DFT results

r²SCAN gives Ba2Ga6IrNi (space group No. 166) a plasma frequency of 2.21 eV, an rms Fermi velocity ⟨v_F²⟩^(1/2) of 2.93 ×10⁵ m/s, an interconnect figure of merit ρλ of 33.1 ×10⁻¹⁶ Ω m², a minimum plasma energy ħω_p of 2.08 eV, a maximum plasma frequency of 2.27 eV and a resistivity scaling figure of merit ρλ for the best axis of 32.2 ×10⁻¹⁶ Ω m².
r²SCAN gives Si4Yb5 (space group No. 62) a plasma frequency of 0.44 eV, an rms Fermi velocity ⟨v_F²⟩^(1/2) of 0.26 ×10⁵ m/s, an interconnect figure of merit ρλ of 90.1 ×10⁻¹⁶ Ω m², a minimum plasma energy ħω_p of 0.42 eV, a maximum plasma frequency of 0.46 eV and a resistivity scaling figure of merit ρλ for the best axis of 79.9 ×10⁻¹⁶ Ω m².
r²SCAN predicts that Al3MgY5 (space group No. 193) has a plasma frequency of 2.17 eV, an rms Fermi velocity ⟨v_F²⟩^(1/2) of 2.44 ×10⁵ m/s, an interconnect figure of merit ρλ of 27.7 ×10⁻¹⁶ Ω m², a minimum plasma energy ħω_p of 1.81 eV, a maximum plasma frequency of 2.75 eV and a resistivity scaling figure of merit ρλ for the best axis of 19.3 ×10⁻¹⁶ Ω m².
r²SCAN predicts that MgSi (space group No. 62) has a plasma frequency of 3.20 eV, an rms Fermi velocity ⟨v_F²⟩^(1/2) of 5.29 ×10⁵ m/s, an interconnect figure of merit ρλ of 27.3 ×10⁻¹⁶ Ω m², a minimum plasma energy ħω_p of 2.48 eV, a maximum plasma frequency of 3.70 eV and a resistivity scaling figure of merit ρλ for the best axis of 22.8 ×10⁻¹⁶ Ω m².